First-principles data

PBEsol predicts that a slab model of the (10-11) surface of CoPt4 (≈7-Å-thick layer, film plane {733} in the underlying cubic frame, outermost Pt exchanged for Ir) has a mean distance to the closest neighbouring atom of 2.563 Å, a vertical distance between the top and bottom atoms of 6.337 Å and a first-neighbor distance from a substitutional site to the film's host atoms of 2.492 Å. r2SCAN predicts that tetragonal Ba6Fe8S15 in I4/m has a distance between the nearest iron and sulfur atoms of 2.26 Å and a distance between the nearest barium and sulfur atoms of 3.09 Å. SG4 gives orthorhombic MgAgPdZn in Pmmm a V/N of 15.4 A^3/atom. PBEsol predicts that tetragonal SrHfNiAs2 in I-4m2 (remark: without LO-TO splitting) has a highest Γ-point phonon frequency of 247 cm-1. r2SCAN gives hexagonal ScCo6Ge4 in P-6m2 a Vzz at the Sc nucleus of -1.74 ×10²¹ V/m², an electric field gradient asymmetry η at the scandium nucleus of 0.09, a magnitude of the Sc quadrupole coupling constant of 9.27 MHz and a highest-frequency Sc NQR line of 1.98 MHz. r2SCAN+rVV10 gives Pd(001) on Y2O3(110) (bixbyite structure) a metal–substrate distance of 2.19 Å. HSE06 gives Ti2I3Cl in Pmn21 a computed direct band gap of 2.63 eV and a computed fundamental gap including spin–orbit effects of 2.48 eV. HSE06 gives Ba2CdN2 in I4/mmm a computed energy gap of 1.13 eV. HSE06+TS gives trigonal zirconium(IV) molybdate in P-3m1 (scheme: MBD-FI, parts: layers) an exfoliation energy per unit area (HSE06+TS-vdW) of 39.2 meV Å⁻². r2SCAN+rVV10 gives monoclinic Cd3Tl2Sb3 in C2/m a F_vib(50 K) of 12 meV per atom, a F_vib(100 K) of 1 meV per atom, a F_vib(200 K) of -37 meV per atom, a F_vib(298 K) of -87 meV per atom, a F_vib(600 K) of -285 meV per atom and a F_vib(1000 K) of -607 meV per atom. r2SCAN gives Si as a dilute alloying solute in orthorhombic YCu2 in Imma (remark: it replaces Cu; with a chemical potential of -0.25 eV for the replaced atom) a solution energy referenced to the solute's elemental chemical potential of -1.45 eV. r2SCAN predicts that a chemically disordered alloy of Sr(In0.125Y0.875)2O4 in Pnma has a mean nearest-neighbor In–O bond distance of 2.24 Å and a mean nearest-neighbor Y–O bond distance of 2.29 Å. r2SCAN+rVV10 gives rhombohedral Sb2TeI in R-3m an E_f of -0.17 eV per atom. r2SCAN+rVV10 gives trigonal Cs3Ag2HgCl9 in P-3m1 a real part of the dielectric function at 633 nm of 1.0 and an ε2 at 633 nm of 0.77. r2SCAN gives monoclinic BaBi2Ga2O7 in C2 an upper bound on the polarization switching barrier of 77.7 meV per atom, a polar well depth ΔE per atom (upper bound) of 77.7 meV per atom, an upper bound on the ideal switching field of 122 MV/cm and an energy of the nonpolar reference structure relative to the polar phase of 77.7 meV per atom. r2SCAN gives Ba3Cu2Al9 in Immm a λ at the reflectance dip of 690 nm and a reflectivity at the dip wavelength of 56 %. rSCAN gives cubic Sr2CrNbO6 in Fm-3m (FM state) a net magnetization of 0.30 Bohr magnetons per atom. r2SCAN+rVV10 predicts that orthorhombic YSBr in Pmmn has a B0 of 26 GPa. PBEsol gives a (100)-oriented surface of tetragonal IrPdZnSn in I-4m2 (10.3 Å thin film) a mean density of states in a window of roughly ±0.2 eV centred on EF of 0.425 states/eV per atom. r2SCAN+rVV10 gives C24H22Mn3N28 in C2 a T_MFA of 90 K and a Curie–Weiss temperature of -59 K. HSE06 predicts that MoPd2 in I4/mmm has a B0 of 218 GPa. r2SCAN predicts that Mg4Ir2InSn in P-6m2 has an unscreened plasma energy of the conduction electrons of 4.85 eV, a minimum unscreened ħω_p over polarizations of 3.43 eV, a ħω of the lowest plasmon of 13.70 eV, a plasmonic figure of merit −ε′/ε″ at 633 nm of 0.24, a percentage of solar radiation absorbed by an opaque slab of 44 % and a VLT (10 nm film) of 37 %. r2SCAN+rVV10 shifted to the HSE06 gap gives monoclinic K2PuSnBr8 in P2/m a direct absorption coefficient at 589 nm of 1.9 per μm and a photovoltaic efficiency limit of a 0.5 μm film from direct optical transitions of 0.1 %. r2SCAN gives orthorhombic Ca3Pt3Tl2Pb in Amm2 a Vzz at the Tl nucleus of -7.10 ×10²¹ V/m², an electric field gradient asymmetry η at the thallium nucleus of 0.17, a Vzz at the Pb nucleus of -9.96 ×10²¹ V/m² and an electric field gradient asymmetry η at the lead nucleus of 0.71.